Calculated properties

According to r2SCAN+rVV10, Rb2Ce2PaSe6 in C2/m has an occupation n_4p per Rb atom of 6.0, a Rb 4p-band center vs. VBM (occupied states) of -11.84 eV, an occupation n_5d per Ce atom of 1.7, an occupation n_4f per Ce atom of 1.2, a Ce 4f-band center vs. VBM (occupied states) of -0.46 eV and an occupation n_6d per Pa atom of 2.4. According to r2SCAN+rVV10, YbPo in Fm-3m has an occupation n_5d per Yb atom of 1.6, an E_F-referenced center of mass of the occupied Yb 5d partial DOS of -5.05 eV, an occupation n_4f per Yb atom of 13.9, an E_F-referenced center of mass of the occupied Yb 4f partial DOS of -0.24 eV, an occupation n_6p per Po atom of 4.4 and an E_F-referenced center of mass of the occupied Po 6p partial DOS of -3.59 eV. At the r2SCAN level, CrAs₂F in C2 shows an occupation n_2p per F atom of 5.6 and an E_F-referenced center of mass of the occupied F 2p partial DOS of -6.80 eV. At the r2SCAN level, BaRuSn4 in I4/mcm shows an occupation n_5p per Sn atom of 2.7 and an E_F-referenced center of mass of the occupied Sn 5p partial DOS of -2.81 eV. At the r2SCAN level, ZrPTe in Immm shows an occupation n_5p per Te atom of 4.3 and an E_F-referenced center of mass of the occupied Te 5p partial DOS of -2.66 eV. According to r2SCAN+rVV10, Bi₃Sn₃Sb in P1̄ has an occupation n_5s per Sn atom of 1.6, an E_F-referenced center of mass of the occupied Sn 5s partial DOS of -6.94 eV, an occupation n_5p per Sn atom of 2.4, an E_F-referenced center of mass of the occupied Sn 5p partial DOS of -3.04 eV, an occupation n_6s per Bi atom of 1.8 and an E_F-referenced center of mass of the occupied Bi 6s partial DOS of -10.88 eV. At the r2SCAN+rVV10 level, C₁₀H₂₂N₄O₈ in P1 shows an occupation n_2p per C atom of 2.5, a C 2p-band center vs. VBM (occupied states) of -4.94 eV, an occupation n_1s per H atom of 0.6, a H 1s-band center vs. VBM (occupied states) of -5.90 eV, an occupation n_2p per O atom of 4.8 and an O 2p-band center vs. VBM (occupied states) of -2.99 eV. At the r2SCAN level, Ir₂LaP in Cmcm shows an occupation n_5d per La atom of 2.2, an E_F-referenced center of mass of the occupied La 5d partial DOS of -3.41 eV, an occupation n_4f per La atom of 0.2, an E_F-referenced center of mass of the occupied La 4f partial DOS of -2.35 eV, an occupation n_5d per Ir atom of 7.9 and an E_F-referenced center of mass of the occupied Ir 5d partial DOS of -3.45 eV.